First-principles data

Formula  Functional  Remark  Result
Bi2Te2Se (0001) (R-3m) on a Hf2N2S (0001) (P-3m1) substrate  r2SCAN+rVV10  -  work per unit area to separate the interface into two free surfaces 0.327 J/m^2; shortest nearest-neighbor distance across the interface 3.34 Å; interface dipole Δ -0.213 eV
TaN (10-11) (P-62m) on a GaN (11-20) (P63mc) substrate  r2SCAN+rVV10  this method failed a lab check: work of separation  work per unit area to separate the interface into two free surfaces 2.36 J/m^2
Ni2Si (001) (Pnma) on a SnO (001) (P4/nmm) substrate  r2SCAN+rVV10  this method failed a lab check: work of separation  work per unit area to separate the interface into two free surfaces 1.26 J/m^2
CuAu3 (111) (Pm-3m) on a LiGa (111) (Fd-3m) substrate  r2SCAN+rVV10  -  work per unit area to separate the interface into two free surfaces 1.79 J/m^2; shortest nearest-neighbor distance across the interface 2.42 Å; contact potential difference Φ(film) − Φ(substrate) 1.97 eV
As2Te3 (001) (C2/m) on a CaBr2 (100) (Pnnm) substrate  r2SCAN+rVV10  -  work per unit area to separate the interface into two free surfaces 0.14 J/m^2; shortest nearest-neighbor distance across the interface 3.50 Å; interface dipole Δ -0.32 eV
CdSe (110) (F-43m) on an AgAlS2 (101) (I-42d) substrate  r2SCAN+rVV10  -  work per unit area to separate the interface into two free surfaces 0.74 J/m^2; shortest nearest-neighbor distance across the interface 2.37 Å; interface dipole Δ -0.42 eV
Sn(100) on Sc2Si2O7(111) (thortveitite structure)  r2SCAN+rVV10  this method failed a lab check: a work of adhesion's change between two substrates  reversible work per unit area to separate the interface into two free surfaces 0.41 J/m^2; work of adhesion (lesser of the work of separation and twice the metal surface energy) 0.41 J/m^2; wetting angle θ 108 deg
ZnAl2Se4 (100) (I-4) on a P (010) (Cmce) substrate  r2SCAN+rVV10  -  work per unit area to separate the interface into two free surfaces 0.177 J/m^2; shortest nearest-neighbor distance across the interface 3.48 Å; interface dipole Δ -0.123 eV
Nb3Pt (100) (Pm-3n) on an InF3 (10-14) (R-3c) substrate  r2SCAN+rVV10  this method failed a lab check: work of separation  work per unit area to separate the interface into two free surfaces 2.84 J/m^2
SnO2 (110) (rutile structure)–Pd (111) interface  r2SCAN+rVV10  this method failed a lab check: a work of adhesion's change between two substrates  reversible work per unit area to separate the interface into two free surfaces 1.66 J/m^2; work of adhesion (lesser of the work of separation and twice the metal surface energy) 1.66 J/m^2; wetting angle θ 97 deg
NaTlO2 (10-11) (R-3m) on an AlN (10-10) (P63mc) substrate  r2SCAN+rVV10  -  work per unit area to separate the interface into two free surfaces 1.58 J/m^2; shortest nearest-neighbor distance across the interface 1.79 Å; interface dipole Δ -1.52 eV
Fm-3m Co2FeGa(110) on F-43m BP(110)  r2SCAN+rVV10  this method failed a lab check: work of separation  work per unit area to separate the interface into two free surfaces 2.64 J/m^2
InGaO3 (0001) (P63/mmc) on a BaAl2Te4 (100) (P4/nbm) substrate  r2SCAN+rVV10  -  work per unit area to separate the interface into two free surfaces 0.85 J/m^2; shortest nearest-neighbor distance across the interface 1.75 Å; interface dipole Δ -0.64 eV
CdBr2 (0001) (P63mc) [4H polytype] on an InSe (0001) (P63/mmc) substrate  r2SCAN+rVV10  -  work per unit area to separate the interface into two free surfaces 0.229 J/m^2; shortest nearest-neighbor distance across the interface 3.90 Å; interface dipole Δ -0.0615 eV
ScAs (100) (Fm-3m) on a SrO2 (001) (I4/mmm) substrate  r2SCAN+rVV10  this method failed a lab check: work of separation  work per unit area to separate the interface into two free surfaces 0.93 J/m^2
GeTe (110) (Fm-3m) on a Mg2GeO4 (110) (Fd-3m) substrate  r2SCAN+rVV10  -  work per unit area to separate the interface into two free surfaces 1.49 J/m^2; shortest nearest-neighbor distance across the interface 1.84 Å; interface dipole Δ -0.137 eV
P6422 TaSi2(10-10) on C2/m HgCdO2(100)  r2SCAN+rVV10  this method failed a lab check: work of separation  work per unit area to separate the interface into two free surfaces 3.25 J/m^2
P4/nmm WO3(001) on I-42m Cu2HgGeS4(001)  r2SCAN+rVV10  -  work per unit area to separate the interface into two free surfaces 0.46 J/m^2; shortest nearest-neighbor distance across the interface 2.01 Å; interface dipole Δ 0.87 eV
Li3TaO4 (001) (C2/c) on a LiRhO2 (10-14) (R-3m) substrate  r2SCAN+rVV10  -  work per unit area to separate the interface into two free surfaces 2.50 J/m^2; shortest nearest-neighbor distance across the interface 2.02 Å; interface dipole Δ 0.357 eV
MoO2 (10-1) (P21/c) on a Cu (110) (Fm-3m) substrate  r2SCAN+rVV10  -  work per unit area to separate the interface into two free surfaces 1.23 J/m^2; shortest nearest-neighbor distance across the interface 1.93 Å; contact potential difference Φ(film) − Φ(substrate) 1.71 eV
Fm-3m KF(100) on Cmc21 Rb2S3(110), fit 2  r2SCAN+rVV10  -  work per unit area to separate the interface into two free surfaces 0.186 J/m^2; shortest nearest-neighbor distance across the interface 2.76 Å; interface dipole Δ -0.105 eV
P2/c ZnWO4(110) on P21/c Mg3P2O8(011)  r2SCAN+rVV10  -  work per unit area to separate the interface into two free surfaces 0.641 J/m^2; shortest nearest-neighbor distance across the interface 1.92 Å; interface dipole Δ -1.11 eV
Im-3m Nb(111) on R-3c Al2O3(0001)  r2SCAN+rVV10  this method failed a lab check: work of separation  work per unit area to separate the interface into two free surfaces 3.25 J/m^2
P63/mmc Ti2AlC(0001) on P6/mmm LaGa2(10-11)  r2SCAN+rVV10  -  work per unit area to separate the interface into two free surfaces 2.89 J/m^2; shortest nearest-neighbor distance across the interface 2.59 Å; contact potential difference Φ(film) − Φ(substrate) 1.09 eV